Computed values

Crystal, Space group, System, Theory, Remark, Result
Ba₂GaO₃Br, P4/nmm, -, DFT-PBEsol, -, volume 18.4 Å³ per atom
FeNi₃Al, C2/m, -, DFT (r2SCAN), -, states at the Fermi level 0.78 per eV per atom
SiGe(001)–TaPd₃ interface, -, -, DFT (r2SCAN), -, interface energy -0.07 J/m²
Li(N₂H₄)(BH₄), Cc, -, r²SCAN+rVV10, -, electron density of states mass 4.6 m_e; effective density of conduction states at 300 K 2.4e+20 per cm³; distance to the next conduction band 0.08 eV; hole mass 7.4 m_e; hole density of states mass 11 m_e; effective density of valence states at 300 K 8.6e+20 per cm³
Sc12Cu5Bi, Immm, -, DFT (r2SCAN), -, "electrons per atom (filled shells, Bi 6p) 4.1; band centre from the Fermi level (filled shells, Bi 6p) -3.47 eV"
DyBi₂O₄Br, P4/mmm, -, DFT (r2SCAN), -, field gradient Vzz (Bi) -23.3 ×10²¹ V/m²; field gradient's asymmetry (Bi) 0.00; quadrupole coupling size (Bi) 238 MHz; highest NQR line (Bi) 39.6 MHz; field gradient Vzz (O) 6.53 ×10²¹ V/m²; field gradient's asymmetry (O) 0.90
BaIrGa2, P63/mmc, -, BEEF-vdW, doubtful: it includes the strain energy of another functional's geometry, formation energy -0.49 eV per atom
ditin trioxide, R3̄, -, rVV10, -, lowest optical phonon at the zone centre (negative if imaginary) 108.5 cm⁻¹
PdAs₂(100) [Pa3̄] on GeTe(100) [Fm3̄m], -, -, r²SCAN+rVV10 with HSE06 band edges, this method failed a lab check: a barrier's change between two metals on one substrate, electron barrier 0.50 eV; hole barrier -0.22 eV
NiCu₃Ga, Cm, -, DFT (r2SCAN), -, shear modulus 44 GPa; Young's modulus 122 GPa
CsNaBi2Ti4O12, Amm2, -1% biaxial strain in the (001) plane, DFT (r2SCAN), doubtful, electron effective mass 0.79 electron masses
Mn₂Co₃Ge, P3̄m1, -, DFT (r2SCAN), -, resistivity times mean free path along worst axis 19.9 ×10⁻¹⁶ Ω m²; spin polarisation of current 98 %
NaSrVF₆, P312, -, r²SCAN+U, -, mean Bader basin volume (Na) 7.7 Å³; mean Bader basin volume (Sr) 17.9 Å³; mean Bader basin volume (V) 7.7 Å³; mean Bader basin volume (F) 16.5 Å³
Y2MgS4, Cmc21, -, DFT (r2SCAN), signs depend on the cell's orientation, electrons' part of the Pockels coefficient (r13) -0.69 pm/V; electrons' part of the Pockels coefficient (r33) 0.18 pm/V; electrons' part of the Pockels coefficient (r51) -0.73 pm/V; electrons' part of the Pockels coefficient (r42) 0.13 pm/V; electrons' part of the Pockels coefficient (r23) 0.13 pm/V
Fm-3m Co(100) on Fm-3m Co2FeGa(100), -, -, r²SCAN+rVV10, -, work of separation 4.29 J/m²; shortest distance across 2.21 Å; contact potential 0.20 eV
MnRh₅Se₈, F4̄3m, -, DFT (r2SCAN), -, magnetic moment 0.14 μB per atom